Computed values

When PtO₂(110) (Pnnm)/MoS₂(0001) (P6₃/mmc) is calculated with r²SCAN+rVV10, the work of separation (WoS) is 0.50 J m-2, the minimum distance across the interface d_min is 2.59 Å and the interfacial dipole shift is 1.62 eV.

We ran r²SCAN on the (100) surface of sulvanite-type copper vanadium selenide (terminated by a half-occupied layer of Cu over 2 Se, from the bulk band edges) and found that its VBM depth below vacuum is 4.49 eV.

When half-Heusler TaRhSn is calculated with PET-OMAD-S (machine-learned potential), the bulk modulus K is 173 GPa.

We ran r²SCAN+U on V₆F₁₃ (P1̄) and found that its mean V Bader volume is 10.0 Å³ and its mean F Bader volume is 14.3 Å³.

When ScAg₄In (P6/mmm) is calculated with r²SCAN, the interband ε2 at 3 eV is 12 and the interband ε2 at 5 eV is 4.9.

When CaCoRhSi2 (I-4m2) is calculated with HSE, the calculated energy band gap is 0.00 eV.

We ran HSE on AgHgAsS3 (Cc) and found that its high-frequency dielectric constant is 7.34, its refractive index n is 2.71, its birefringence Δn is 0.222, its sub-gap reflectivity R is 0.212 and its electronic polarizability is 22.0 Å³ per formula unit.

When Y₃CuSiSe₇ (P6₃) is calculated with r²SCAN, the elastic stiffness C11 is 111 GPa, the elastic stiffness C12 is 38.0 GPa, the elastic stiffness C13 is 46.6 GPa, the elastic stiffness C33 is 66.4 GPa and the elastic stiffness C44 is 32.4 GPa.

When UPH (P-6m2) is calculated with r²SCAN, the net magnetization is 0.67 μB/atom.

We ran HSE on Ir3Ga (Cmmm) and found that its DOS within ~0.2 eV of EF is 0.427 states/eV per atom and its ⟨vF⟩ is 7.177 10⁵ m/s.

We ran r²SCAN + SOC on Ca₂LuRuO₆ (P2₁/c) and found that its MAE/V is 0.085 MJ/m³ and its magnetocrystalline anisotropy energy is 0.066 meV per magnetic atom.

We ran r²SCAN on Ba₂AuGa₇ (P4mm) and found that its 450 nm reflectance is 57 %, its 550 nm reflectance is 57 %, its 633 nm reflectance is 59 % and its 650 nm reflectance is 59 %.

When CsRbAg2Br6 (I-4m2) is calculated with r²SCAN (remark: doubtful: the cells may differ in a second way, such as a distortion that only some of them made, so their differences needn't come from the stated change), the atomic volume is 31.8 Å³ per atom.

When a neutral vacancy on the Al sublattice in AlAsSe₃ (C2/m) (supercell of 30 atoms) is calculated with r²SCAN+D3(BJ), the total spin moment ms of the cell is 1 μ_B and the highest spin moment of any atom is 0.241 μ_B.

When RbNaPuO₃ (P2₁/m) is calculated with r²SCAN, the hull distance is 41 meV per atom, the crystal binding energy relative to isolated atoms is 4.76 eV/atom, the crystallographic density Dx is 6.29 g/cm^3 and the formation energy with SOC is -2.517 eV/atom.

We ran r²SCAN+rVV10 on γ-sulphur and found that its hull distance is 4 meV per atom, its crystal binding energy relative to isolated atoms is 3.07 eV/atom and its crystallographic density Dx is 2.09 g/cm^3. In experiments on it, the density is 2.05 g/cm³ (gamma, monoclinic, given as specific gravity). In experiments on S (orthorhombic, Fddd), the cohesive energy is 2.85 eV per atom.